DFT results

| Crystal | Symmetry | Method | Result |
|---|---|---|---|
| W$_3$Li$_2$Na$_4$O$_{12}$ | C2/c | r²SCAN | conventional cell volume 1002 Å³; number of formula units Z 4 |
| HfBa$_2$O$_4$ | I4/mmm | PET-MAD-S 1.6 (machine-learned potential) | cell volume (14 atoms) 233.6 Å³ |